Simulation summary

| Compound | Space group | Method | Assured DOS mass md* for electrons from HSE06 [m_e] | Minimum vertical separation between the two lowest conduction bands near the CBM (HSE06, up to 5 eV) [eV] |
|---|---|---|---|---|
| CdPtTe2Cl2 | P-3m1, #164 | HSE06 hybrid DFT | 1.31 | 0.59 |